{"formula": "orthorhombic CsI5", "sg": "Cmcm, #63", "xc": "r2SCAN+rVV10", "E_hull [meV/atom]": 35, "atomisation energy per atom [eV per atom]": 1.95, "calculated density [g cm⁻³]": 4.59, "formation enthalpy with spin-orbit coupling [eV per atom]": -0.601}
{"formula": "monoclinic CsCuZrBr6", "sg": "C2, #5", "xc": "r2SCAN+rVV10", "E_hull [meV/atom]": 71, "atomisation energy per atom [eV per atom]": 3.61, "calculated density [g cm⁻³]": 3.98}
{"formula": "triclinic Tl2CuCo3F12", "sg": "P1, #1", "xc": "r2SCAN+U", "E_hull [meV/atom]": 51, "calculated density [g cm⁻³]": 5.30, "formation enthalpy with spin-orbit coupling [eV per atom]": -2.095}
{"formula": "triclinic Li2SbPO2F6", "sg": "P1, #1", "xc": "DFT-r2SCAN", "E_hull [meV/atom]": 41, "atomisation energy per atom [eV per atom]": 4.34, "calculated density [g cm⁻³]": 3.10, "formation enthalpy with spin-orbit coupling [eV per atom]": -2.665}
{"formula": "hexagonal Sr5(AsO4)3F", "sg": "P6_3/m, #176", "xc": "DFT-r2SCAN", "E_hull [meV/atom]": 0.0, "atomisation energy per atom [eV per atom]": 5.17, "calculated density [g cm⁻³]": 4.51}
{"formula": "monoclinic Ba3SbP", "sg": "P2_1/c, #14", "xc": "r2SCAN+rVV10", "E_hull [meV/atom]": 29, "atomisation energy per atom [eV per atom]": 3.85, "calculated density [g cm⁻³]": 4.75, "formation enthalpy with spin-orbit coupling [eV per atom]": -1.252}
{"formula": "orthorhombic Sr2ZnSbAs", "sg": "Cmc2_1, #36", "xc": "r2SCAN+rVV10", "E_hull [meV/atom]": 2, "atomisation energy per atom [eV per atom]": 3.37, "calculated density [g cm⁻³]": 4.90, "formation enthalpy with spin-orbit coupling [eV per atom]": -1.085}
{"formula": "rhombohedral K3(CO3)F", "sg": "R-3c, #167", "xc": "DFT-r2SCAN", "E_hull [meV/atom]": 3, "atomisation energy per atom [eV per atom]": 4.61, "calculated density [g cm⁻³]": 2.55}
{"formula": "triclinic CuSO4·H2O", "sg": "P-1, #2", "xc": "DFT-r2SCAN", "E_hull [meV/atom]": 0.0, "atomisation energy per atom [eV per atom]": 4.05, "calculated density [g cm⁻³]": 3.33}
{"formula": "rhombohedral SrTcF6", "sg": "R-3m, #166", "xc": "DFT-r2SCAN", "E_hull [meV/atom]": 7, "atomisation energy per atom [eV per atom]": 4.83, "calculated density [g cm⁻³]": 4.64}
{"formula": "AuInSnSe3", "sg": "Cmcm", "xc": "r2SCAN+rVV10", "E_hull [meV/atom]": 29, "atomisation energy per atom [eV per atom]": 3.45, "calculated density [g cm⁻³]": 7.37, "formation enthalpy with spin-orbit coupling [eV per atom]": -0.433}
{"formula": "orpiment (arsenic trisulfide)", "xc": "r2SCAN+rVV10", "E_hull [meV/atom]": 0.0, "atomisation energy per atom [eV per atom]": 3.24, "calculated density [g cm⁻³]": 3.46, "experiment": "density 3.48 g/cm³ (orpiment, calculated from X-ray cell); As2S3 (phase not stated): cohesive energy 3.32 eV per atom (heats of formation)"}